Computed values

According to r²SCAN, Sc4TiAu5 in P4/mmm, No. 123 has an elastic tensor component C11 of 152 GPa, an elastic tensor component C12 of 104 GPa, an elastic tensor component C13 of 105 GPa, an elastic tensor component C33 of 152 GPa, an elastic tensor component C44 of 54.5 GPa and an elastic tensor component C66 of 57.7 GPa.
According to r²SCAN, KCuZrS3 in Cmcm has an elastic tensor component C44 of 10.7 GPa, an elastic tensor component C55 of 37.4 GPa and an elastic tensor component C66 of 23.5 GPa.